{"formula": "cubic ZnSe", "xc": "DFT (r2SCAN)", "volume of the conventional unit cell [Å³]": 181.9, "number of atoms in the cell": 8, "volume per atom [Å³]": 22.73}
{"formula": "AuCo₂Ti₂", "sg": "P4/mbm, no. 127", "xc": "DFT (r2SCAN)", "volume of the unit cell (10 atoms) [Å³]": 137.4}